Calculated properties

Within r2SCAN, Ca$_4$Cu$_3$Si$_3$ [#11] is found to have a volume of the unit cell of 435.6 Å³ and a number of formula units Z of 2.
Within PBEsol, Ag8CuNi [Cmmm] is found to have a unit cell volume (20 atoms) of 309.4 Å³.